r2SCAN run on Ti₁₂Co₁₄Al₃₃ in No. 123 finished: bulk elastic modulus = 148 GPa
r2SCAN run on Mg₃Pd₂In₂ in No. 166 finished: shear modulus of elasticity = 28.1 GPa, modulus of elasticity in tension = 75.1 GPa, lateral contraction ratio ν = 0.34, mass per unit volume = 6.37 g/cc, bulk modulus B = 72.2 GPa, universal elastic anisotropy (AU) = 0.86